Calculated properties

DFT-r2SCAN run on Eu4Cd2TlPb (P4/mmm) finished: Eu–Cd nearest-neighbor distance = 3.41 Å, Eu–Tl nearest-neighbor distance = 3.41 Å, Eu–Pb nearest-neighbor distance = 3.43 Å
DFT-r2SCAN run on Mg3Rh2Ag2 (Cmmm) finished: imaginary part of the dielectric constant due to interband transitions at 0.5 eV = 61, imaginary part of the dielectric constant due to interband transitions at 0.75 eV = 43, imaginary part of the dielectric constant due to interband transitions at 1 eV = 35, imaginary part of the dielectric constant due to interband transitions at 1.25 eV = 25, imaginary part of the dielectric constant due to interband transitions at 1.5 eV = 18, imaginary part of the dielectric constant due to interband transitions at 2 eV = 13
r2SCAN with HSE06 band edges run on Sr2VN3 (C2/c), vanadium monovacancy (v_V) (remark: further charges may be stable) finished: zero-phonon line for electron capture in charge state +3 = 1.33 eV, relaxation energy for electron capture in charge state +3 = 0.41 eV, ⟨ħω⟩ (e⁻ capture, initial q = +3) = 81 meV, Huang–Rhys factor S (lower bound, electron capture, q = +3) = 5.0, classical barrier height Eb for radiationless electron capture at defect charge +3 = 0.53 eV, luminescence peak if a centre of charge +3 captures an electron radiatively = 0.92 eV
DFT-r2SCAN run on SrCaCu2As2 (P-3m1), -1.5% uniaxial strain along [0001] finished: strain energy per atom = 1.234 meV/atom, longitudinal stress in uniaxial tension (+) or compression (−) = -1.281 GPa
DFT-HSE06 run on K3TmSb2 (Ia-3) (remark: 4f levels left out) finished: calculated smallest direct gap = 1.99 eV, calculated band gap in the presence of spin-orbit coupling = 1.87 eV
DFT-r2SCAN run on MgCo2Ga3 (Cmcm) (remark: The state that began with all its spins parallel has lost its moments, and lies 24 meV per spin above this order in r2SCAN, which is far less than parallel spins do in the model. So its spins don't follow the model, and none of these values can be relied on) finished: mean-field estimate of the ordering temperature = 744 K, θCW = -491 K, total magnon bandwidth W_mag = 654 meV
DFT-r2SCAN run on Ni5CuGa2 (Pbam) finished: Vzz(Cu) = -3.81 ×10²¹ V/m², EFG asymmetry (Cu) = 0.17, magnitude of e²qQ/h at the Cu site = 20.3 MHz, highest nuclear quadrupole resonance frequency of copper = 10.2 MHz, Vzz(Ga) = -0.41 ×10²¹ V/m², EFG asymmetry (Ga) = 0.81
DFT-r2SCAN run on Hg6ZnS2Se5 (R3m) finished: volume = 27.5 Å³ per atom
r2SCAN+rVV10 run on InSb finished: mean vibrational frequency = 118 cm-1, equivalent Debye temperature for the first phonon frequency moment = 226 K, largest frequency gap in the phonon band structure = 0 cm-1, E_ZPE = 21.9 meV/atom, mass-specific isochoric heat capacity at 298 K = 0.204 J/g·K [measured: Debye temperature 206 K (zinc blende, average value)]
DFT-r2SCAN run on CdGeN2 (I-42d), (110) surface, ending in N over CdGe finished: height of occupied surface states above the valence-band maximum (VBM) = 0.16 eV, average surface stress (fxx + fyy)/2 (positive in tension) = 0.4 N/m
r2SCAN+rVV10 run on amorphous 88.3SnO2-11.7Ga2O3 (mol%) (remark: a learned potential made the glass) finished: harmonic lattice specific heat CV at 100 K = 0.158 J/g·K, harmonic lattice specific heat CV at 150 K = 0.240 J/g·K, harmonic lattice specific heat CV at 200 K = 0.305 J/g·K, harmonic lattice specific heat CV at 250 K = 0.354 J/g·K, harmonic lattice specific heat CV at 300 K = 0.390 J/g·K, harmonic lattice specific heat CV at 400 K = 0.436 J/g·K
HSE12s run on (100)-oriented RhPd3 surface (I4/mmm), 5.8 Å film finished: calculated energy band gap = 0.00 eV
DFT-r2SCAN run on MnCo5Ge3 (P63/mcm) finished: volume = 11.8 Å³ per atom
DFT-r2SCAN run on Ni4Se3S (Pmn21) finished: nickel 3d density of states at the Fermi energy per eV per nickel atom = 0.79, selenium 4p density of states at the Fermi energy per eV per selenium atom = 0.57, sulfur 3p density of states at the Fermi energy per eV per sulfur atom = 0.25
r2SCAN+rVV10 run on amorphous 48.1In2O3·51.9SnO2 (remark: a learned potential made the glass; this method failed its lab check; its conductivities tend to be low) finished: AF thermal conductivity at 600 K = 0.881 W/(m K)
r2SCAN+rVV10 run on K2HgSnSe4 (I-42m) finished: ΔHf = -0.88 eV/atom
DFT-PBEsol run on rock salt AgCl (Fm-3m) finished: elastic constant C33 = 77.2 GPa, elastic constant C44 = 4.7 GPa, elastic constant C66 = 4.7 GPa [measured: C44 6.25 GPa (NaCl structure, single crystal, 298 K)]
DFT-r2SCAN run on NbPd6Au2 (P42/mnm) finished: imaginary part of the dielectric constant due to interband transitions at 3 eV = 18, imaginary part of the dielectric constant due to interband transitions at 5 eV = 5.1
DFT-r2SCAN run on Be2ZnH6 (Ibam) finished: convex hull distance ΔE_hull = 31 meV/atom, cohesive energy Ec = 2.59 eV/atom, mass density = 1.86 g/cm³
DFT-HSE06 run on AcCuTe2 (R-3m) finished: calculated smallest direct gap = 3.03 eV, calculated band gap in the presence of spin-orbit coupling = 2.25 eV
r2SCAN+rVV10 run on Ge3AsP2 (C2/m), at 600 K finished: grain-interior phonon thermal conductivity parallel to a at 100 nm grain size = 1.7 W/(m K), single-grain lattice thermal conductivity κl (b axis, 100 nm grain) = 11 W/(m K), κL along c in a single 100 nm grain = 2.5 W/(m K)
r2SCAN+D3(BJ) run on Bi3Sb3S4Te5 (P1), sheet, 1 layer finished: energy of cleavage = 0.31 J/m²
r2SCAN+U+rVV10 run on Ni2Mn3O8 (P63mc), (10-13) surface (remark: may be polar) finished: surface formation energy = 1.49 J/m²
r2SCAN+U run on RbIn2PuBr6 (R3) finished: μ_0M_s = 0.14 T